Calculated properties

With PBEsol, we obtain for Co₂NiPd [P6̄m2] a cell volume V of 46.68 Å³ and a number of atoms in the cell of 4.